Simulation summary

Formula  Symmetry  System  Functional  Remark  Surface energy [J/m²]
CsRbCu4F12  P21  (101) surface  r2SCAN+rVV10  may be polar  0.55
CdAl4P4Se  #160  (0001) slab  r²SCAN  may be polar  1.01
MgCu5  #155  (10-10) slab, 6.5-Å-thick slab  r2SCAN+rVV10  -  1.79
C2H5AgN2O5  P21/c  (010) surface, ending in 2 O over H  r2SCAN+rVV10  -  0.23
schiavinatoite (NbBO4)  -  (101) slab  r²SCAN  -  0.90
Ir2BrCl5  Cm  (11-2) surface  r²SCAN  -  0.37
tetragonal scheelite BVO  -  (101) slab  r²SCAN  -  0.42
La3ZnO  #221  (110) slab  r2SCAN+rVV10  -  1.13
Mo6B5  #38  (101) slab  GGA-PBEsol  -  3.37
beta-iron disilicide  -  (201) slab, without spin polarization  r²SCAN  -  2.34
In2GeTe3  #44  (101) slab  r²SCAN  -  0.24
Hf3PtN  #63  (131) slab  r²SCAN  -  2.16
LaCdAsO  #129  (101) slab  r2SCAN+rVV10  -  0.98
Na9Li3BiNb3O16  #160  (02-21) slab  r²SCAN  -  0.51
La3Co2Zn2  #12  (001) slab, La-terminated, with Zn beneath  r²SCAN  -  0.73
Nb2CoSi2  #12  (010) slab, 3.7-Å-thick slab  HSE12s  doubtful: it includes the strain energy of another functional's geometry  2.83